Simulation summary

Crystal, Symmetry, Method, Remark, Result
ZnCuAl4O8, F-43m, DFT-PBEsol, -, cell volume 530.0 Å³; number of formula units Z 4
MnNiP, P-62m, DFT-r2SCAN, -, volume of the conventional unit cell 106.0 Å³; number of atoms in the cell 9; volume per atom 11.78 Å³
AuCuO₂, "R3̄m, #166", DFT-PBEsol, doubtful, "cell volume (hexagonal axes, Z = 3) 140.4 Å³"
ZrBaGeO₅, "C2/c, #15", rigid-ion Morse (force field), -, conventional cell volume (Z = 4) 485.1 Å³
SiC, P42/mnm, DFT-r2SCAN, -, unit cell volume 85.92 Å³; number of atoms in the cell 8; volume per atom 10.74 Å³
MgSrC₂O₆, "Pmc2₁, #26", DFT-r2SCAN, -, unit cell volume 223.8 Å³; number of atoms in the cell 20; volume per atom 11.19 Å³
PtAgBi2, P-3m1, AM05, -, volume of the unit cell (Z = 1) 95.55 Å³
Ga₃PdSc₂, "P3m1, #156", HISS, -, cell volume 107.9 Å³; number of formula units Z 1
Mn₂SrBaF₁₂, "R3̄m, #166", DFT-r2SCAN, -, unit-cell volume (hexagonal axes) 626.3 Å³; number of formula units Z 3
MnLiP₂O₇, "C2, #5", r2SCAN+U, -, volume of the conventional unit cell (22 atoms) 233.6 Å³
Pt₅Fe, "P3̄m1, #164", DFT-PBE, -, conventional cell volume 90.83 Å³; number of atoms in the cell 6
HfZr7B4N4, Cm, DFT-PBEsol, -, volume of the unit cell (32 atoms) 401.0 Å³
Ir₄Ti₃Hf, "Imm2, #44", PET-OMat-S (machine-learned potential), -, unit cell volume 251.8 Å³; number of atoms in the cell 16
MgNaKGeO₄, "Pc, #7", DFT-r2SCAN, -, volume of the conventional unit cell (16 atoms) 230.7 Å³; volume per atom 14.42 Å³
Pb8Tb18NiI18, P-3m1, r2SCAN+rVV10, -, unit cell volume (Z = 1) 1572 Å³; volume per atom 34.94 Å³
D03 CoFe₃, "Fm3̄m, #225", DFT-PBE, -, unit cell volume 184.2 Å³; number of atoms in the cell 16; volume per atom 11.51 Å³
molybdenum, "Fm3̄m, #225", DFT-PBEsol, -, unit cell volume 62.11 Å³; number of atoms in the cell 4
YTa3N6, Ia-3, DFT-r2SCAN, -, cell volume V 995.2 Å³; number of atoms in the cell 80; volume per atom 12.44 Å³
BaSnO3, R-3m, DFT-HSE06, -, cell volume V (hexagonal axes) 692.3 Å³; number of formula units Z 9
PdCoFe₁₄, "Pm3̄m, #221", DFT-PBE, -, unit cell volume 190.6 Å³; number of atoms in the cell 16; volume per atom 11.91 Å³
Nb₂TiC₂, "Immm, #71", HISS+SOC, -, cell volume 126.0 Å³; number of formula units Z 2
Sn₃AgAu, "C2, #5", DFT-PBEsol, -, cell volume V (20 atoms) 473.3 Å³
BiCuOTe, "P4/nmm, #129", DFT-PBEsol, -, cell volume V 152.2 Å³; number of atoms in the cell 8
CuPd₆Zr, "P4/mmm, #123", DFT-r2SCAN, -, unit-cell volume 121.1 Å³; number of atoms in the cell 8; volume per atom 15.14 Å³
InZn₃ScO₆, "R3m, #160", DFT-r2SCAN, -, unit cell volume (hexagonal axes) 411.8 Å³; number of formula units Z 3
IrRhZnGa, F-43m, DFT-r2SCAN, -, cell volume V 215.7 Å³; number of formula units Z 4
aluminum(III) oxide, "P3̄1c, #163", DFT-HSE06, -, conventional cell volume (20 atoms) 171.2 Å³; volume per atom 8.560 Å³
PtCoRb₂F₆, "Fm3̄m, #225", r2SCAN+U, -, unit-cell volume 613.2 Å³; number of atoms in the cell 40
ZnPd₂Ca₂, "C2/m, #12", r2SCAN+D3(BJ), -, unit cell volume (Z = 2) 207.5 Å³
CaAg2In, I4/mmm, DFT-HSE06, -, unit cell volume 176.2 Å³; number of formula units Z 2
Ru₃Mo, "P6̄m2, #187", PET-OMat-S (machine-learned potential), -, unit cell volume (Z = 1) 57.05 Å³
NbMo4Co, F-43m, DFT-HSE06, not the ground state; doubtful, volume of the conventional unit cell 392.6 Å³; number of atoms in the cell 24; volume per atom 16.36 Å³